DFT results

At the DFT (r2SCAN) level, titanium silicon carbide on a c-BN(110) substrate shows an interfacial energy σ of 1.21 J m-2.

At the DFT (r2SCAN) level, Ti on AlP(110) shows an interfacial energy σ of -1.05 J m-2.

At the DFT (r2SCAN) level, titanium disilicide on an AlGaAs$_{2}$(001) substrate shows an interfacial energy σ of 1.34 J m-2.

At the DFT (r2SCAN) level, yttrium dihydride on a germanium(100) substrate shows an interfacial energy σ of 0.35 J m-2.